First-principles data

| Formula | Symmetry | System | Method | QP band gap E_g (G0W0/HSE06, with SOC) [eV] | Exchange splitting of the conduction band minimum from G0W0 on top of HSE06 including spin-orbit coupling [eV] | HSE06+G0W0+SOC energy of the lowest empty d level relative to the conduction band minimum [eV] |
|---|---|---|---|---|---|---|
| FeVO3 | R-3 | start: HSE06 | spin-polarised G₀W₀@HSE06 (with r²SCAN+U's spin-orbit coupling added) | 1.66 | 1.88 | 0.00 |